{"formula": "Ti3Mo3Co7", "sg": "R3m", "xc": "PBEsol", "unit cell volume (hexagonal axes) [Å³]": 478.8, "number of atoms in the cell": 39}
{"formula": "BaAl(PO4)2", "sg": "P-3m1", "xc": "r2SCAN", "unit cell volume (12 atoms) [Å³]": 162.4}
{"formula": "CuW3", "sg": "Immm", "xc": "PBEsol", "unit cell volume (Z = 2) [Å³]": 119.0, "volume per atom [Å³]": 14.88}
{"formula": "WGeSi", "sg": "I4mm", "xc": "LDA", "unit cell volume [Å³]": 83.70, "number of atoms in the cell": 6}
{"formula": "Gd3Al4SiO11N", "sg": "F222", "xc": "r2SCAN", "unit cell volume (320 atoms) [Å³]": 3530}
{"formula": "LuGa3O6", "sg": "Cm", "xc": "PBEsol", "unit cell volume (Z = 2) [Å³]": 234.5}
{"formula": "Sr7Ag7CuHg(AsO4)8", "sg": "Cm", "xc": "r²SCANh", "unit cell volume [Å³]": 1636, "number of formula units Z": 2}
{"formula": "MgZn4SeS4", "sg": "Cm", "xc": "SevenNet-l3i5 (machine-learned potential)", "unit cell volume [Å³]": 429.4, "number of formula units Z": 2}